compound  space group  theory  result
tetragonal ordered Mg0.5Zn0.5Ru  P4mm, tetragonal  DFT (r2SCAN)  interband ε2 (0.5 eV) 16; interband ε2 (0.75 eV) 17; interband ε2 (1 eV) 23; interband ε2 (1.25 eV) 31; interband ε2 (1.5 eV) 35; interband ε2 (2 eV) 53
rhombohedral CuLaPd4Sb2  R-3m, rhombohedral  DFT (r2SCAN)  interband ε2 (3 eV) 8.5; interband ε2 (5 eV) 7.6
tetragonal As4Ca2GaNi3  P-4m2, tetragonal  DFT (r2SCAN)  interband ε2 (0.5 eV) 74; interband ε2 (0.75 eV) 35; interband ε2 (1 eV) 24; interband ε2 (1.25 eV) 16; interband ε2 (1.5 eV) 14; interband ε2 (2 eV) 9.9
Pt2Zn  P2/m  DFT (r2SCAN)  interband ε2 (0.5 eV) 79; interband ε2 (0.75 eV) 44; interband ε2 (1 eV) 33; interband ε2 (1.25 eV) 25; interband ε2 (1.5 eV) 23; interband ε2 (2 eV) 19
tetragonal CaFeGe2Ru  I-4m2, tetragonal  DFT (r2SCAN)  interband ε2 (0.5 eV) 20; interband ε2 (0.75 eV) 18; interband ε2 (1 eV) 20; interband ε2 (1.25 eV) 21; interband ε2 (1.5 eV) 23; interband ε2 (2 eV) 17
hexagonal Al3Ge2RuSc3  P-62m, hexagonal  DFT (r2SCAN)  interband ε2 (0.5 eV) 15; interband ε2 (0.75 eV) 18; interband ε2 (1 eV) 24; interband ε2 (1.25 eV) 22; interband ε2 (1.5 eV) 18; interband ε2 (2 eV) 20
orthorhombic Pt3Sc2Si5  Cmc2_1, orthorhombic  DFT (r2SCAN)  interband ε2 (0.5 eV) 26; interband ε2 (0.75 eV) 29; interband ε2 (1 eV) 24; interband ε2 (1.25 eV) 22; interband ε2 (1.5 eV) 22; interband ε2 (2 eV) 22
Ca3Pt2Au  Cmmm  DFT (r2SCAN)  interband ε2 (0.5 eV) 17; interband ε2 (0.75 eV) 16; interband ε2 (1 eV) 21; interband ε2 (1.25 eV) 28; interband ε2 (1.5 eV) 35; interband ε2 (2 eV) 14
orthorhombic B4Ta3  Immm, orthorhombic  DFT (r2SCAN)  interband ε2 (0.5 eV) 57; interband ε2 (0.75 eV) 41; interband ε2 (1 eV) 34; interband ε2 (1.25 eV) 26; interband ε2 (1.5 eV) 23; interband ε2 (2 eV) 18
tetragonal AtS8Ta2  I422, tetragonal  r²SCAN+rVV10  interband ε2 (3 eV) 7.7; interband ε2 (5 eV) 7.0
hexagonal Ga3Mg3PdSi2  P-62m, hexagonal  DFT (r2SCAN)  interband ε2 (3 eV) 27; interband ε2 (5 eV) 6.1
orthorhombic Al3AuHf2  Fmmm, orthorhombic  DFT (r2SCAN)  interband ε2 (0.5 eV) 59; interband ε2 (0.75 eV) 48; interband ε2 (1 eV) 39; interband ε2 (1.25 eV) 27; interband ε2 (1.5 eV) 24; interband ε2 (2 eV) 21
Ba2Pt4Ga3Sn  P-4m2  DFT (r2SCAN)  interband ε2 (3 eV) 7.8; interband ε2 (5 eV) 6.1
orthorhombic PS3Sc4  Cmmm, orthorhombic  DFT (r2SCAN)  interband ε2 (3 eV) 3.5; interband ε2 (5 eV) 6.5
orthorhombic B6Co2Mg  Immm, orthorhombic  DFT (r2SCAN)  interband ε2 (0.5 eV) 17; interband ε2 (0.75 eV) 16; interband ε2 (1 eV) 31; interband ε2 (1.25 eV) 31; interband ε2 (1.5 eV) 23; interband ε2 (2 eV) 20
CaY2Au4Al  R-3m  DFT (r2SCAN)  interband ε2 (3 eV) 7.5; interband ε2 (5 eV) 5.4
orthorhombic PtSc2Zn3  Fmmm, orthorhombic  DFT (r2SCAN)  interband ε2 (3 eV) 9.5; interband ε2 (5 eV) 9.7
rhombohedral PtSe6Ti3  R-3, rhombohedral  DFT (r2SCAN)  interband ε2 (3 eV) 10; interband ε2 (5 eV) 7.8
monoclinic Au8Ga2Y  C2/m, monoclinic  DFT (r2SCAN)  interband ε2 (0.5 eV) 66; interband ε2 (0.75 eV) 55; interband ε2 (1 eV) 48; interband ε2 (1.25 eV) 44; interband ε2 (1.5 eV) 34; interband ε2 (2 eV) 21
orthorhombic Cu2Sc2Si3  Cmcm, orthorhombic  DFT (r2SCAN)  interband ε2 (3 eV) 16; interband ε2 (5 eV) 10
rhombohedral CsK2P2Pt3  R-3m, rhombohedral  r²SCAN+rVV10  interband ε2 (3 eV) 5.6; interband ε2 (5 eV) 4.6
Sr2AuZn2  C2/m  DFT (r2SCAN)  interband ε2 (3 eV) 4.4; interband ε2 (5 eV) 3.5
Y4Ag3Al  P4/mmm  DFT (r2SCAN)  interband ε2 (0.5 eV) 75; interband ε2 (0.75 eV) 48; interband ε2 (1 eV) 21; interband ε2 (1.25 eV) 19; interband ε2 (1.5 eV) 16; interband ε2 (2 eV) 13
tetragonal Ge4La2PtZn3  P-4m2, tetragonal  DFT (r2SCAN)  interband ε2 (0.5 eV) 58; interband ε2 (0.75 eV) 40; interband ε2 (1 eV) 34; interband ε2 (1.25 eV) 36; interband ε2 (1.5 eV) 31; interband ε2 (2 eV) 24